DFT results

Within r2SCAN+rVV10, trigonal HoErCBr<sub>2</sub> [P3m1, no. 156] is found to have a minimum Er–C interatomic distance of 2.51 Å, a minimum Ho–C interatomic distance of 2.51 Å, a minimum Er–Br interatomic distance of 2.86 Å and a minimum Ho–Br interatomic distance of 2.87 Å. Within DFT (r2SCAN), CaLa2Ru [P21/m] is found to have a minimum La–Ru interatomic distance of 2.75 Å and a smallest calcium–calcium separation d<sub>min</sub> of 3.86 Å. cubic LiIn<sub>2</sub>GaF<sub>6</sub> (lithium indium gallium fluoride) [Fm-3m, no. 225] was studied in DFT (r2SCAN), where its minimum Ga–F interatomic distance equals 1.92 Å, its minimum Li–F interatomic distance equals 2.18 Å and its minimum In–F interatomic distance equals 2.90 Å. Within r2SCAN+rVV10, Ba₂PdUS₆ [C2/m, no. 12] is found to have a minimum Pd–S interatomic distance of 2.34 Å, a minimum U–S interatomic distance of 2.48 Å and a minimum Ba–S interatomic distance of 3.11 Å. Within r2SCAN+rVV10, monoclinic Rb<sub>4</sub>Ge(P<sub>2</sub>S<sub>6</sub>)<sub>2</sub> [C2/c, no. 15] is found to have a minimum P–S interatomic distance of 1.96 Å, a minimum Ge–S interatomic distance of 2.23 Å and a minimum Rb–S interatomic distance of 3.25 Å. Within DFT (r2SCAN), monoclinic Rb<sub>5</sub>P<sub>3</sub>O<sub>10</sub> [C2/c, no. 15] is found to have a minimum P–O interatomic distance of 1.50 Å and a minimum Rb–O interatomic distance of 2.73 Å. rhombohedral Rb<sub>3</sub>CeAc<sub>3</sub>O<sub>8</sub> (rubidium cerium actinium oxide) [R-3m, no. 166] was studied in DFT (r2SCAN), where its minimum Ce–O interatomic distance equals 2.29 Å, its minimum Ac–O interatomic distance equals 2.51 Å and its minimum Rb–O interatomic distance equals 3.02 Å. monoclinic ZrTeSe [C2/m, no. 12] was studied in r2SCAN+rVV10, where its minimum Zr–Se interatomic distance equals 2.68 Å and its minimum Zr–Te interatomic distance equals 2.91 Å.